DFT results

At the r2SCAN level, Sn$_2$Rh$_2$Ba [I4/mmm, tetragonal] shows a field gradient Vzz (Sn) of 8.63 ×10²¹ V/m² and a field gradient's asymmetry (Sn) of 0.00.

According to r²SCAN+U, KPuO$_5$C [P6$_3$/mmc, hexagonal] has a field gradient Vzz (K) of 0.33 ×10²¹ V/m², a field gradient's asymmetry (K) of 0.00, a quadrupole coupling size (K) of 0.484 MHz, a highest NQR line (K) of 0.242 MHz, a field gradient Vzz (C) of 2.89 ×10²¹ V/m² and a field gradient's asymmetry (C) of 0.00.

According to r2SCAN, Au$_2$Na$_2$P$_2$S$_6$ [C2, monoclinic] has a field gradient Vzz (Na) of 0.27 ×10²¹ V/m², a field gradient's asymmetry (Na) of 0.96, a quadrupole coupling size (Na) of 0.679 MHz, a highest NQR line (Na) of 0.388 MHz, a field gradient Vzz (P) of -1.95 ×10²¹ V/m² and a field gradient's asymmetry (P) of 0.50.

At the r2SCAN level, CoTmC [P4$_2$/mmc, tetragonal] shows a field gradient Vzz (Co) of -12.0 ×10²¹ V/m², a field gradient's asymmetry (Co) of 0.10, a quadrupole coupling size (Co) of 122 MHz, a highest NQR line (Co) of 26.1 MHz, a field gradient Vzz (C) of -2.65 ×10²¹ V/m² and a field gradient's asymmetry (C) of 0.06.

According to r2SCAN, BaRh2In2 [C2/m] has a field gradient Vzz (In) of -8.81 ×10²¹ V/m², a field gradient's asymmetry (In) of 0.13, a quadrupole coupling size (In) of 164 MHz and a highest NQR line (In) of 27.4 MHz.

According to r2SCAN, GaPdLaCa [Amm2, orthorhombic] has a field gradient Vzz (Ga) of 5.75 ×10²¹ V/m², a field gradient's asymmetry (Ga) of 0.79, a quadrupole coupling size (Ga) of 23.8 MHz and a highest NQR line (Ga) of 13.1 MHz.

According to r2SCAN, Al$_2$GaZnCa [I4mm, tetragonal] has a field gradient Vzz (Al) of -1.37 ×10²¹ V/m², a field gradient's asymmetry (Al) of 0.20, a quadrupole coupling size (Al) of 4.85 MHz and a highest NQR line (Al) of 1.44 MHz.

According to r²SCAN+U, Sr2YBiCu2O7 [Ima2] has a field gradient Vzz (Sr) of 4.00 ×10²¹ V/m², a field gradient's asymmetry (Sr) of 0.21, a quadrupole coupling size (Sr) of 29.5 MHz, a highest NQR line (Sr) of 4.91 MHz, a field gradient Vzz (Y) of -2.58 ×10²¹ V/m² and a field gradient's asymmetry (Y) of 0.13.

At the r²SCAN+rVV10 level, HfPoS [P3m1] shows a field gradient Vzz (S) of -0.45 ×10²¹ V/m², a field gradient's asymmetry (S) of 0.00, a quadrupole coupling size (S) of 0.758 MHz and a highest NQR line (S) of 0.379 MHz.

According to r²SCAN+U, CuAgF$_4$ [I4/mcm, tetragonal] has a field gradient Vzz (Ag) of 9.66 ×10²¹ V/m², a field gradient's asymmetry (Ag) of 0.00, a field gradient Vzz (Cu) of -17.0 ×10²¹ V/m², a field gradient's asymmetry (Cu) of 0.05, a quadrupole coupling size (Cu) of 90.6 MHz and a highest NQR line (Cu) of 45.3 MHz.

At the r2SCAN level, Pd$_4$Si [P4/nbm, tetragonal] shows a field gradient Vzz (Pd) of -5.34 ×10²¹ V/m², a field gradient's asymmetry (Pd) of 0.64, a quadrupole coupling size (Pd) of 85.2 MHz, a highest NQR line (Pd) of 23.9 MHz, a field gradient Vzz (Si) of 0.96 ×10²¹ V/m² and a field gradient's asymmetry (Si) of 0.00.

According to r²SCAN+U, Tb2CuB8O16 [#14] has a field gradient Vzz (Cu) of -18.1 ×10²¹ V/m², a field gradient's asymmetry (Cu) of 0.14, a quadrupole coupling size (Cu) of 96.3 MHz and a highest NQR line (Cu) of 48.3 MHz.

At the r²SCAN+rVV10 level, KCeAgSe3 [P21/m] shows a field gradient Vzz (K) of 0.29 ×10²¹ V/m², a field gradient's asymmetry (K) of 0.86, a quadrupole coupling size (K) of 0.426 MHz, a highest NQR line (K) of 0.238 MHz, a field gradient Vzz (Ag) of -1.55 ×10²¹ V/m² and a field gradient's asymmetry (Ag) of 0.85.

At the r2SCAN level, Ga$_4$Ti$_3$ [I4/mmm, tetragonal] shows a field gradient Vzz (Ga) of -7.54 ×10²¹ V/m², a field gradient's asymmetry (Ga) of 0.37, a quadrupole coupling size (Ga) of 31.2 MHz and a highest NQR line (Ga) of 15.9 MHz.

At the r²SCAN+rVV10 level, ThCs$_2$Cl$_4$F$_2$ [C2/m, monoclinic] shows a field gradient Vzz (F) of -0.82 ×10²¹ V/m² and a field gradient's asymmetry (F) of 0.34.

At the r2SCAN level, Sc$_3$CaSe$_4$ [Cmmm, orthorhombic] shows a field gradient Vzz (Ca) of 0.13 ×10²¹ V/m², a field gradient's asymmetry (Ca) of 0.35, a quadrupole coupling size (Ca) of 0.124 MHz and a highest NQR line (Ca) of 0.026 MHz.

According to r2SCAN, Fe$_2$TlSe$_2$ [Cmcm, orthorhombic] has a field gradient Vzz (Tl) of -0.52 ×10²¹ V/m², a field gradient's asymmetry (Tl) of 0.64, a field gradient Vzz (Fe) of -2.52 ×10²¹ V/m² and a field gradient's asymmetry (Fe) of 0.44.

According to r2SCAN, KRaYB$_2$O$_6$ [R3m, rhombohedral] has a field gradient Vzz (Y) of -1.14 ×10²¹ V/m² and a field gradient's asymmetry (Y) of 0.00.

According to r2SCAN, Zn$_2$Pt$_4$Hf$_3$ [C2/m, monoclinic] has a field gradient Vzz (Zn) of -3.07 ×10²¹ V/m², a field gradient's asymmetry (Zn) of 0.14, a quadrupole coupling size (Zn) of 9.05 MHz and a highest NQR line (Zn) of 2.70 MHz.

At the r2SCAN level, CuTmSb$_2$ [P4/nmm, tetragonal] shows a field gradient Vzz (Cu) of 0.14 ×10²¹ V/m², a field gradient's asymmetry (Cu) of 0.00, a quadrupole coupling size (Cu) of 0.728 MHz and a highest NQR line (Cu) of 0.364 MHz.

According to r²SCAN+rVV10, AgYBaSe$_3$ [Cmcm, orthorhombic] has a field gradient Vzz (Ag) of 2.22 ×10²¹ V/m², a field gradient's asymmetry (Ag) of 0.97, a field gradient Vzz (Ba) of -0.61 ×10²¹ V/m², a field gradient's asymmetry (Ba) of 0.72, a quadrupole coupling size (Ba) of 3.46 MHz and a highest NQR line (Ba) of 1.87 MHz.

According to r2SCAN, Sn$_2$InPdBa [I4mm, tetragonal] has a field gradient Vzz (Ba) of 2.20 ×10²¹ V/m², a field gradient's asymmetry (Ba) of 0.00, a quadrupole coupling size (Ba) of 12.5 MHz, a highest NQR line (Ba) of 6.27 MHz, a field gradient Vzz (Pd) of -1.04 ×10²¹ V/m² and a field gradient's asymmetry (Pd) of 0.00.

According to r²SCAN+rVV10, C16H18ClNO2S [P-1] has a field gradient Vzz (N) of -7.35 ×10²¹ V/m², a field gradient's asymmetry (N) of 0.31, a quadrupole coupling size (N) of 3.63 MHz, a highest NQR line (N) of 3.00 MHz, a field gradient Vzz (S) of -18.1 ×10²¹ V/m² and a field gradient's asymmetry (S) of 0.24.

According to r2SCAN, AcPd2F8 [Immm] has a field gradient Vzz (Ac) of 12.6 ×10²¹ V/m² and a field gradient's asymmetry (Ac) of 0.23.

At the r²SCAN+rVV10 level, BiCoLa$_3$ [Cmmm, orthorhombic] shows a field gradient Vzz (Co) of 8.06 ×10²¹ V/m², a field gradient's asymmetry (Co) of 0.29, a quadrupole coupling size (Co) of 81.8 MHz, a highest NQR line (Co) of 17.4 MHz, a field gradient Vzz (Bi) of 10.3 ×10²¹ V/m² and a field gradient's asymmetry (Bi) of 0.52.

According to r2SCAN, Sn$_4$Pd$_2$La$_3$ [C2/m, monoclinic] has a field gradient Vzz (Pd) of 9.22 ×10²¹ V/m², a field gradient's asymmetry (Pd) of 0.43, a quadrupole coupling size (Pd) of 147 MHz and a highest NQR line (Pd) of 42.7 MHz.

According to r²SCAN+U, RbIn2NpBr6 [R3] has a field gradient Vzz (Rb) of 1.98 ×10²¹ V/m², a field gradient's asymmetry (Rb) of 0.00, a quadrupole coupling size (Rb) of 6.39 MHz and a highest NQR line (Rb) of 3.19 MHz.

According to r²SCAN+U, V$_3$Sr$_2$O$_8$ [C2/m, monoclinic] has a field gradient Vzz (Sr) of -8.62 ×10²¹ V/m², a field gradient's asymmetry (Sr) of 0.25, a quadrupole coupling size (Sr) of 63.6 MHz and a highest NQR line (Sr) of 10.5 MHz.

According to r2SCAN, RbNaHfF6 [P-31c] has a field gradient Vzz (F) of 2.67 ×10²¹ V/m² and a field gradient's asymmetry (F) of 0.09.

According to r2SCAN, Ti$_2$ZrMgC [P4/mmm, tetragonal] has a field gradient Vzz (C) of 0.12 ×10²¹ V/m² and a field gradient's asymmetry (C) of 0.45.

At the r²SCAN+rVV10 level, Ag$_2$BaSiSe$_4$ [I$\bar{4}$2m, tetragonal] shows a field gradient Vzz (Si) of 0.72 ×10²¹ V/m², a field gradient's asymmetry (Si) of 0.00, a field gradient Vzz (Se) of 23.0 ×10²¹ V/m² and a field gradient's asymmetry (Se) of 0.75.

According to r2SCAN, Cs2PbN2O6Cl2 [I4_1/amd, #141] has a field gradient Vzz (Cs) of -9.09 ×10²¹ V/m², a field gradient's asymmetry (Cs) of 0.32, a quadrupole coupling size (Cs) of 0.754 MHz, a highest NQR line (Cs) of 0.160 MHz, a field gradient Vzz (Pb) of 13.1 ×10²¹ V/m² and a field gradient's asymmetry (Pb) of 0.00.